La2C2N (space group I41/amd)
functional: r2SCAN
volume of the unit cell (20 atoms): 351.0 Å³
volume per atom: 17.55 Å³

CuCo3O4 (space group No. 64)
functional: r²SCAN+U
unit cell volume (32 atoms): 308.8 Å³

CaLuSeS (space group No. 160)
functional: HSE06
volume of the conventional unit cell (hexagonal axes, Z = 3): 268.3 Å³
volume per atom: 22.36 Å³

C15 HfV2 (space group No. 227)
functional: BEEF-vdW
conventional cell volume (Z = 8): 393.1 Å³